Simulation summary

At the r2SCAN+rVV10 level, C26H34O8 (P1) shows an energy above the ground-state hull of 182 meV per atom, a cohesive energy (E_coh) of 4.73 eV atom⁻¹ and a theoretical density of 1.40 g/cm3.
At the r²SCAN level, KLi₂CrH₆ (Pnnm) shows an energy above the ground-state hull of 50 meV per atom, a cohesive energy (E_coh) of 2.43 eV atom⁻¹ and a theoretical density of 1.74 g/cm3.
According to r²SCAN, NaSrPO₄ (Pnma) has an energy above the ground-state hull of 6 meV per atom, a cohesive energy (E_coh) of 5.38 eV atom⁻¹ and a theoretical density of 3.68 g/cm3.
According to r2SCAN+U, K2MnVCl6 (P21/c) has an energy above the ground-state hull of 14 meV per atom and a theoretical density of 2.70 g/cm3.
At the r2SCAN+U level, Mn₃In₂Sb₃O₁₄ (C2/m) shows an energy above the ground-state hull of 40 meV per atom, a theoretical density of 6.31 g/cm3 and a ΔEf with SOC of -1.829 eV atom⁻¹.
According to r2SCAN+rVV10, C7H8AgN3O4 (P-1) has an energy above the ground-state hull of 297 meV per atom, a cohesive energy (E_coh) of 4.72 eV atom⁻¹ and a theoretical density of 2.35 g/cm3.
According to r2SCAN+rVV10, botallackite (Cu₂(OH)₃Cl) has an energy above the ground-state hull of 6 meV per atom, a cohesive energy (E_coh) of 3.74 eV atom⁻¹ and a theoretical density of 3.69 g/cm3. Measurements on Cu2(OH)3Cl (P21/m) find a density of 3.598 g/cm³ (botallackite, from X-ray cell).
At the r²SCAN level, Na2Zn(CO3)2 (R-3) shows an energy above the ground-state hull of 2 meV per atom, a cohesive energy (E_coh) of 5.00 eV atom⁻¹ and a theoretical density of 3.37 g/cm3.
According to r²SCAN, WN₂ (Fd3̄m) has an energy above the ground-state hull of 166 meV per atom, a cohesive energy (E_coh) of 6.15 eV atom⁻¹, a theoretical density of 4.58 g/cm3 and a ΔEf with SOC of -0.283 eV atom⁻¹. Experimentally, WN2 (phase not stated) has a density of 7.7 g/cm³ (298 K).
According to r²SCAN, MnIn₂PuO₈ (Cmmm) has an energy above the ground-state hull of 99 meV per atom, a cohesive energy (E_coh) of 4.91 eV atom⁻¹, a theoretical density of 7.40 g/cm3 and a ΔEf with SOC of -2.118 eV atom⁻¹.
According to r²SCAN, ordered CaZr₀.₅Ti₀.₅N₂ (P2/m) has an energy above the ground-state hull of 45 meV per atom, a cohesive energy (E_coh) of 5.87 eV atom⁻¹ and a theoretical density of 4.60 g/cm3.
At the r2SCAN+rVV10 level, WMoTe4 (P-6m2) shows an energy above the ground-state hull of 15 meV per atom, a cohesive energy (E_coh) of 4.26 eV atom⁻¹, a theoretical density of 8.52 g/cm3 and a ΔEf with SOC of -0.176 eV atom⁻¹.
At the r2SCAN+U+rVV10 level, Mn₄SiO₄(TeO₃)Cl₂ (P2₁/m) shows an energy above the ground-state hull of 0.0 meV per atom, a theoretical density of 4.22 g/cm3 and a ΔEf with SOC of -2.039 eV atom⁻¹.
According to r²SCAN, SrCa3F8 (Pm-3m) has an energy above the ground-state hull of 13 meV per atom, a cohesive energy (E_coh) of 5.49 eV atom⁻¹ and a theoretical density of 3.53 g/cm3.
At the r²SCAN level, Cu(BF₄)F (C2/c) shows an energy above the ground-state hull of 0.0 meV per atom, a cohesive energy (E_coh) of 4.60 eV atom⁻¹ and a theoretical density of 3.29 g/cm3.
According to r²SCAN, gamma-CaP₂O₆ (Cc) has an energy above the ground-state hull of 0.0 meV per atom, a cohesive energy (E_coh) of 5.60 eV atom⁻¹ and a theoretical density of 2.79 g/cm3. In the lab, CaP2O6 (tetragonal) shows a density of 2.82 g/cm³.
At the r2SCAN+rVV10 level, bischofite (MgCl₂·6H₂O) shows an energy above the ground-state hull of 1 meV per atom, a cohesive energy (E_coh) of 3.64 eV atom⁻¹ and a theoretical density of 1.67 g/cm3. In experiments on it, the density is 1.56 g/cm³ (monoclinic, 298 K).
At the r²SCAN level, YZr5O12 (P1) shows an energy above the ground-state hull of 87 meV per atom, a cohesive energy (E_coh) of 7.29 eV atom⁻¹ and a theoretical density of 5.77 g/cm3.
At the r2SCAN+rVV10 level, K₂Au₂P₂Se₆ (C2/m) shows an energy above the ground-state hull of 0.0 meV per atom, a cohesive energy (E_coh) of 3.28 eV atom⁻¹, a theoretical density of 5.24 g/cm3 and a ΔEf with SOC of -0.539 eV atom⁻¹.
At the r²SCAN level, Ba₂Hf₃O₈ (C2/m) shows an energy above the ground-state hull of 104 meV per atom, a cohesive energy (E_coh) of 7.11 eV atom⁻¹, a theoretical density of 7.31 g/cm3 and a ΔEf with SOC of -3.582 eV atom⁻¹.
According to r²SCAN, Sr₂RhO₅ (Pnma) has an energy above the ground-state hull of 8 meV per atom, a cohesive energy (E_coh) of 4.84 eV atom⁻¹ and a theoretical density of 5.58 g/cm3.
At the r2SCAN+rVV10 level, Tl₃USn₂S₆ (C2/m) shows an energy above the ground-state hull of 5 meV per atom, a cohesive energy (E_coh) of 4.04 eV atom⁻¹, a theoretical density of 6.68 g/cm3 and a ΔEf with SOC of -0.797 eV atom⁻¹.
At the r2SCAN+U level, CuPdO₂ (Pmna) shows an energy above the ground-state hull of 0.0 meV per atom and a theoretical density of 7.23 g/cm3.
According to r²SCAN, KTa(PO₄)₂ (P3̄) has an energy above the ground-state hull of 0.0 meV per atom, a cohesive energy (E_coh) of 5.85 eV atom⁻¹, a theoretical density of 3.78 g/cm3 and a ΔEf with SOC of -2.661 eV atom⁻¹.
According to r2SCAN+U, Cs2RbPu3F12 (R-3m) has an energy above the ground-state hull of 134 meV per atom and a theoretical density of 5.01 g/cm3.
According to r2SCAN+rVV10, KRhH₂F₈ (P1̄) has an energy above the ground-state hull of 37 meV per atom, a cohesive energy (E_coh) of 3.46 eV atom⁻¹ and a theoretical density of 3.12 g/cm3.
At the r2SCAN+rVV10 level, GaPTeSe₃ (P1) shows an energy above the ground-state hull of 59 meV per atom, a cohesive energy (E_coh) of 3.13 eV atom⁻¹, a theoretical density of 4.67 g/cm3 and a ΔEf with SOC of -0.267 eV atom⁻¹.
According to r2SCAN+rVV10, Fr₂EuCl₄ (I4/mmm) has an energy above the ground-state hull of 17 meV per atom, a theoretical density of 4.54 g/cm3 and a ΔEf with SOC of -2.495 eV atom⁻¹.
At the r²SCAN level, SiO2 (P-1) shows an energy above the ground-state hull of 19 meV per atom, a cohesive energy (E_coh) of 6.45 eV atom⁻¹ and a theoretical density of 1.71 g/cm3. Measurements on SiO2 (amorphous, fused quartz fiber) find a density of 2.2 g/cm³. Measurements on SiO2 (α-quartz, P3221) find a cohesive energy of 1859 kJ/mol, or 6.4226 eV per atom (298 K, enthalpy of atomisation from thermochemical data).
According to r2SCAN+U, CuMnFe4O8 (F-43m) has an energy above the ground-state hull of 64 meV per atom and a theoretical density of 5.12 g/cm3.
According to r2SCAN+U, CeGaO3 (Pnma) has an energy above the ground-state hull of 0.0 meV per atom and a theoretical density of 7.31 g/cm3. Measurements on CeGaO3 (perovskite) find a density of 7.333 g/cm³ (from unit-cell volume).
At the r²SCAN level, Li₄Pt₃O₈ (R3̄m) shows an energy above the ground-state hull of 40 meV per atom, a cohesive energy (E_coh) of 4.36 eV atom⁻¹, a theoretical density of 7.76 g/cm3 and a ΔEf with SOC of -1.304 eV atom⁻¹.